{"compound": "YSc₂Ir₃", "space_group": "P4/mmm", "method": "r²SCAN", "remark": "metallic, and in good metals electrons carry most of the heat", "K/G": 2.59, "longitudinal sound velocity [km/s]": 4.58, "transverse sound velocity [km/s]": 2.31, "average sound velocity [km/s]": 2.59, "Debye temperature T_D [K]": 296, "minimum phonon thermal conductivity [W/(m K)]": 0.76}
{"compound": "Ti₂CoAl₈", "space_group": "P4/mmm", "method": "OFR2", "formation energy from the elements [eV atom⁻¹]": -0.43}
{"compound": "Cr₃Ni₃Rh₂", "space_group": "Immm", "method": "r²SCAN", "C11 [GPa]": 277, "C12 [GPa]": 139, "C13 [GPa]": 134, "C22 [GPa]": 302, "C23 [GPa]": 141, "C33 [GPa]": 233}
{"compound": "Ba₂LaRuO₆", "space_group": "C2/m", "method": "r²SCAN", "rms vibrational amplitude of Ba in the a direction at 298 K [Å]": 0.098, "rms displacement of Ba along the b axis at 298 K [Å]": 0.103, "u_rms of Ba along c at 298 K [Å]": 0.096, "rms vibrational amplitude of La in the a direction at 298 K [Å]": 0.072, "rms displacement of La along the b axis at 298 K [Å]": 0.070, "u_rms of La along c at 298 K [Å]": 0.068}
{"compound": "VMnGa₂", "space_group": "P4/mmm", "method": "r²SCAN", "density of states at the Fermi energy [per eV per atom]": 0.35}
{"compound": "hexagonal BN", "system": "free holes", "method": "r2SCAN + spin-orbit coupling", "Seebeck coefficient at 900 K and a carrier concentration of 1e+18 cm⁻³ [μV K⁻¹]": 804, "Seebeck coefficient at 900 K and a carrier concentration of 1e+19 cm⁻³ [μV K⁻¹]": 606, "Seebeck coefficient at 900 K and a carrier concentration of 1e+20 cm⁻³ [μV K⁻¹]": 408, "Seebeck coefficient at 900 K and a carrier concentration of 1e+21 cm⁻³ [μV K⁻¹]": 210}
{"compound": "NaYIn₂Br₆", "space_group": "R3", "method": "r²SCAN", "remark": "doubtful", "hole effective mass (harmonic mean over directions) [mₑ]": 2.854}
{"compound": "Li₂PtAu₅", "space_group": "I4/mmm", "method": "r²SCAN", "Pt 5d projected DOS at the Fermi level (states/eV per Pt atom)": 0.27, "Au 5d projected DOS at the Fermi level (states/eV per Au atom)": 0.054}
{"compound": "La₃AgZn₃", "space_group": "Imm2", "method": "r²SCAN", "unscreened Drude plasma energy [eV]": 3.07, "lowest bare plasma energy over all polarisations [eV]": 2.44, "lowest-energy plasmon [eV]": 11.69, "LSPR quality factor −ε′/ε″ (λ = 633 nm)": 0.70, "solar-weighted absorptance of an optically thick sample [%]": 33, "VLT (10 nm film) [%]": 30}
{"compound": "pyrochlore calcium pyrotantalate (110) covered by fcc silver(111)", "method": "r2SCAN+rVV10", "shortest interatomic distance across the interface [Å]": 2.34, "interfacial dipole shift [eV]": 0.504}
{"compound": "C₂₂H₃₂O₄", "space_group": "P-1", "method": "DD-PBE0", "computed electronic band gap [eV]": 5.90}
{"compound": "LaPd₂Al₃", "space_group": "P6/mmm", "method": "r²SCAN", "avg. Im ε_inter for λ from 800 to 2500 nm": 15}
{"compound": "CoPtSe4", "space_group": "C2/m", "method": "r2SCAN+rVV10", "real relative permittivity (n² − k²) at 633 nm": 6.8, "dielectric loss factor ε″ at 633 nm wavelength": 18}
{"compound": "TlHg₃Cd₃SnAs₃Se₁₂", "space_group": "R3", "system": "(10-11) surface plane", "method": "r2SCAN+rVV10", "remark": "may be polar", "E_surf [J/m2]": 0.52}
{"compound": "LuTaSe₄", "space_group": "P2/c", "system": "+1.8% shear, axes [001] and [010]", "method": "r²SCAN", "hole effective mass (harmonic mean over directions) [mₑ]": 0.344, "energy difference ΔE with respect to the unstrained lattice [meV atom⁻¹]": 0.595, "shearing stress [GPa]": 0.443}
{"compound": "SiS₂", "space_group": "P2₁/c", "method": "ensemble Monte Carlo (on r2SCAN's valleys corrected by HSE06)", "electron drift velocity at 100 kV/cm [10⁷ cm/s]": 0.86}
{"compound": "1T-ZrSe₂", "system": "holmium dopant on a zirconium site, in the growth regime where the defect forms most readily", "method": "r2SCAN+rVV10 with HSE06 band edges", "formation energy at the VBM for charge state 0 [eV]": 1.03, "formation energy at the VBM for charge state -1 [eV]": 1.04}
{"compound": "Sc₃Pd₇Si₄", "space_group": "C2/m", "method": "r²SCAN", "Sc 3d projected DOS at the Fermi level (states/eV per Sc atom)": 0.73, "Pd 4d projected DOS at the Fermi level (states/eV per Pd atom)": 0.25, "Si 3p projected DOS at the Fermi level (states/eV per Si atom)": 0.48}
{"compound": "CrFe₁₄Si", "space_group": "Cmmm", "method": "r²SCAN", "minimum Fe–Fe interatomic distance [Å]": 2.45, "Cr–Fe nearest-neighbor distance [Å]": 2.48, "Fe–Si nearest-neighbor distance [Å]": 2.48}
{"compound": "Au₂CdSiSeTe₃", "space_group": "P1", "method": "PET-MAD-S 1.6 (machine-learned potential)", "polycrystalline shear modulus in the Voigt-Reuss-Hill approximation [GPa]": 6.45, "Hill-averaged Young's modulus [GPa]": 17.34, "Poisson's ratio (Voigt–Reuss–Hill average)": 0.343, "aggregate compressional wave velocity V_P [km/s]": 2.001, "polycrystalline shear wave velocity [km/s]": 0.978, "Debye temperature from elastic constants [K]": 104.5}
{"compound": "amorphous aluminum-hafnium-oxygen (25 at.% Al, 12.5 at.% Hf and 62.5 at.% O)", "system": "niobium dopant on a hafnium site, ⟨…⟩ over sites", "method": "HSE", "remark": "this method failed its lab check; a learned potential made the glass", "E(+1/0) - E_VBM [eV]": 3.61, "E_CBM - E(+1/0) [eV]": 2.12, "E(0/-1) - E_VBM [eV]": 4.61, "E_CBM - E(0/-1) [eV]": 1.12}
{"compound": "NiIr₃Sb₈", "space_group": "P2/m", "method": "r²SCAN", "Ni 3d projected DOS at the Fermi level (states/eV per Ni atom)": 0.12, "Ir 5d projected DOS at the Fermi level (states/eV per Ir atom)": 0.26, "Sb 5s projected DOS at the Fermi level (states/eV per Sb atom)": 0.019, "Sb 5p projected DOS at the Fermi level (states/eV per Sb atom)": 0.29}
{"compound": "delafossite AgInO₂", "space_group": "R-3m", "system": "nickel dopant on an indium site", "method": "HSE", "E(+1/0) - E_VBM [eV]": 0.10, "E_CBM - E(+1/0) [eV]": 1.52, "E(0/-1) - E_VBM [eV]": 0.66, "E_CBM - E(0/-1) [eV]": 0.96}
{"compound": "1T-HfSe₂", "space_group": "P-3m1", "system": "uniaxial strain ε = +1% along [0001]", "method": "PET-OMat-S+D3(BJ) (machine-learned potential)", "energy difference ΔE with respect to the unstrained lattice [meV atom⁻¹]": 0.328, "uniaxial stress (tension positive) [GPa]": 0.428}